SrMg$_{4}$S$_{2}$O$_{3}$ (Cm, No. 8) by r²SCAN => conventional cell volume 320.1 Å³, number of atoms in the cell 20, volume per atom 16.01 Å³
jeppeite (potassium hexatitanate) by vdW-DF-cx => conventional cell volume (42 atoms) 530.5 Å³, volume per atom 12.63 Å³
TaMnIrRh (Pmmm, No. 47) by HSEsol (remark: doubtful: it relaxed to a cell whose proportions differ from the given one's by over 8%) => conventional cell volume 58.41 Å³, number of formula units Z 1
Hf(O$_{2}$)(SO$_{4}$) (Pnma, No. 62) by r²SCAN => conventional cell volume (Z = 4) 435.2 Å³
Ba$_{3}$As$_{2}$Sb (P-62m, No. 189) by rMS-RPBEl => conventional cell volume (12 atoms) 476.4 Å³, volume per atom 39.70 Å³
InC$_{2}$ (P-3m1, No. 164) by r2SCAN+rVV10 => conventional cell volume (72 atoms) 1089 Å³
Rb2BeZnP2 (Pmma) by r²SCAN => conventional cell volume (12 atoms) 291.7 Å³
TiVGe (I4/mmm, No. 139) by HSE => conventional cell volume 177.4 Å³, number of atoms in the cell 12, volume per atom 14.78 Å³
Mn$_{4}$PAs$_{3}$ (Pm, No. 6) by r²SCAN (remark: doubtful) => conventional cell volume 133.9 Å³, number of formula units Z 1
YGaAl$_{2}$N$_{4}$ (Pmm2, No. 25) by MACE-MPA-0+D3(BJ) (machine-learned potential) => conventional cell volume (Z = 1) 98.71 Å³, volume per atom 12.34 Å³
Zr$_{9}$C$_{6}$As$_{4}$ (C2/m, No. 12) by r²SCAN => conventional cell volume 598.5 Å³, number of atoms in the cell 38
Ti6IrSb (Pm-3) by r²SCAN => conventional cell volume 132.3 Å³, number of atoms in the cell 8, volume per atom 16.54 Å³
Al(SCN)S (P-1, No. 2) by r2SCAN+rVV10 => conventional cell volume 174.9 Å³, number of atoms in the cell 10
ZrTa$_{2}$Ru (P4mm, No. 99) by r2SCAN+SOC => conventional cell volume 71.10 Å³, number of formula units Z 1
CuAlSiSe$_{4}$ (I-4, No. 82) by r²SCAN => conventional cell volume 325.6 Å³, number of atoms in the cell 14, volume per atom 23.25 Å³
Zr3ScCd4 (I4mm) by r2SCAN+SOC => conventional cell volume 351.6 Å³, number of atoms in the cell 16
CuCr$_{2}$TeS$_{2}$Cl (P4$_{1}$, No. 76) by r²SCAN => conventional cell volume 562.0 Å³, number of formula units Z 4
Bi$_{3}$(TeO$_{6}$)(BO$_{3}$) (P6$_{3}$, No. 173) by revPBE+D3 => conventional cell volume 393.7 Å³, number of atoms in the cell 28, volume per atom 14.06 Å³
lithium cyanide (LiCN) (Pmmn, No. 59) by HSE => conventional cell volume (6 atoms) 72.48 Å³
ordered Ta$_{0.5}$Nb$_{0.5}$W$_{3}$ (Cmmm, No. 65) by PET-OMAD-S (machine-learned potential) => conventional cell volume 772.4 Å³, number of atoms in the cell 48, volume per atom 16.09 Å³
Sb$_{4}$Te$_{2}$S (R-3m, No. 166) by r2SCAN+rVV10 => conventional cell volume (hexagonal axes, Z = 3) 638.6 Å³
Ga$_{3}$AlAs$_{3}$Sb (Cm, No. 8) by GGA-PBEsol => conventional cell volume 387.5 Å³, number of formula units Z 2
B$_{7}$Bi$_{3}$As$_{2}$Sb$_{2}$ (R3m, No. 160) by r²SCAN => conventional cell volume (hexagonal axes, 42 atoms) 752.0 Å³
CrB-type tungsten monoboride by r²SCAN => conventional cell volume 82.72 Å³, number of formula units Z 4, volume per atom 10.34 Å³